Mg5Sc4Sr (P4/mmm)
functional: r2SCAN meta-GGA
energy above hull (E_hull): 42 meV per atom
cohesion energy: 2.66 eV atom⁻¹
DOS(EF): 0.88 per eV per atom
unrenormalized Sommerfeld coefficient γ0: 20.7 mJ/(mol K²)
ρ_calc: 2.53 g/cm^3

Nb2TiC2 (R-3m)
functional: r2SCAN, harmonic
r2SCAN ratio of the top to the bottom of the first phonon gap (1 if gapless): 1.45
r2SCAN zero-point vibrational energy: 71.0 meV per atom
r2SCAN phonon entropy Sph(298 K): 85.0 J/(mol K)

La4Te3S (R-3m)
functional: r2SCAN+rVV10
energy above hull (E_hull): 16 meV per atom
cohesion energy: 5.42 eV atom⁻¹
DOS(EF): 0.55 per eV per atom
unrenormalized Sommerfeld coefficient γ0: 10.40 mJ/(mol K²)
ρ_calc: 6.40 g/cm^3
formation energy per atom including spin-orbit coupling: -1.977 eV atom⁻¹

Co3Ru(10-10) surface (P-3m1), 4.4 Å thick film
functional: PBEsol+DMFT
electronic heat capacity coefficient: 80.04 mJ/(mol K²)

germanium disulphide (GeS2) (Ibam)
functional: r2SCAN+rVV10
Cv (T = 50 K): 20.7 J/(mol K)
Cv (T = 100 K): 37.2 J/(mol K)
Cv (T = 200 K): 57.0 J/(mol K)
Cv (T = 298 K): 65.4 J/(mol K)
Cv (T = 600 K): 72.3 J/(mol K)
Cv (T = 1000 K): 73.8 J/(mol K)
lab value: GeS2 (phase not stated): heat capacity 15.702 cal/(mol K) (298 K)

InAgSeS (Cc)
functional: r2SCAN+rVV10, harmonic, at constant volume
Cv (r2SCAN, harmonic, T = 298 K): 94.0 J/(mol K)

MnSn2B2O6 (C2/m)
functional: r2SCAN+U+rVV10
Cv (T = 50 K): 42 J/(mol K)
Cv (T = 100 K): 91 J/(mol K)
Cv (T = 200 K): 154 J/(mol K)
Cv (T = 298 K): 188 J/(mol K)
Cv (T = 600 K): 239 J/(mol K)
Cv (T = 1000 K): 260 J/(mol K)

SnAu6CuBa2 (C2/m)
functional: r2SCAN meta-GGA
energy above hull (E_hull): 71 meV per atom
cohesion energy: 3.66 eV atom⁻¹
DOS(EF): 0.34 per eV per atom
unrenormalized Sommerfeld coefficient γ0: 8.0 mJ/(mol K²)
ρ_calc: 10.62 g/cm^3
formation energy per atom including spin-orbit coupling: -0.481 eV atom⁻¹

GaCu18 (R-3)
functional: r2SCAN meta-GGA
energy above hull (E_hull): 2 meV per atom
cohesion energy: 3.86 eV atom⁻¹
DOS(EF): 0.29 per eV per atom
unrenormalized Sommerfeld coefficient γ0: 13.1 mJ/(mol K²)
ρ_calc: 9.15 g/cm^3

SnPd4Mn (C2/m)
functional: r2SCAN meta-GGA
energy above hull (E_hull): 50 meV per atom
cohesion energy: 4.28 eV atom⁻¹
DOS(EF): 0.34 per eV per atom
unrenormalized Sommerfeld coefficient γ0: 4.80 mJ/(mol K²)
ρ_calc: 10.54 g/cm^3
formation energy per atom including spin-orbit coupling: -0.460 eV atom⁻¹

TlAuAg2Mg2Sc2 (P-4m2)
functional: r2SCAN meta-GGA
energy above hull (E_hull): 2 meV per atom
cohesion energy: 3.25 eV atom⁻¹
DOS(EF): 0.48 per eV per atom
unrenormalized Sommerfeld coefficient γ0: 9.12 mJ/(mol K²)
ρ_calc: 8.03 g/cm^3
formation energy per atom including spin-orbit coupling: -0.433 eV atom⁻¹

BaCo4Ge6 (I-42m)
functional: r2SCAN meta-GGA
energy above hull (E_hull): 155 meV per atom
cohesion energy: 4.11 eV atom⁻¹
DOS(EF): 0.40 per eV per atom
unrenormalized Sommerfeld coefficient γ0: 10.4 mJ/(mol K²)
ρ_calc: 7.60 g/cm^3

IrFe2Ti (P4/mmm)
functional: r2SCAN meta-GGA
energy above hull (E_hull): 106 meV per atom
cohesion energy: 5.66 eV atom⁻¹
DOS(EF): 0.41 per eV per atom
unrenormalized Sommerfeld coefficient γ0: 3.84 mJ/(mol K²)
ρ_calc: 10.86 g/cm^3
formation energy per atom including spin-orbit coupling: -0.368 eV atom⁻¹

Nb3SBr7 (P3m1)
functional: r2SCAN+rVV10
Cv (T = 50 K): 85 J/(mol K)
Cv (T = 100 K): 173 J/(mol K)
Cv (T = 200 K): 238 J/(mol K)
Cv (T = 298 K): 256 J/(mol K)
Cv (T = 600 K): 270 J/(mol K)
Cv (T = 1000 K): 273 J/(mol K)

cristobalite-type PNO (I212121)
functional: r2SCAN meta-GGA
lowest zone-center optical phonon frequency (negative if imaginary): 230.6 cm⁻¹
average linear thermal expansion coefficient at 300 K: 5.921 10⁻⁶/K
mode-averaged Grüneisen parameter at T = 300 K: 0.522
heat capacity Cp at 300 K: 40.95 J/(mol K)
absolute entropy at 298.15 K: 33.06 J/(mol K)

V2CN (P3m1), lattice fixed to that of Ta2CN
functional: PBEsol+DMFT
electronic heat capacity coefficient: 32.576 mJ/(mol K²)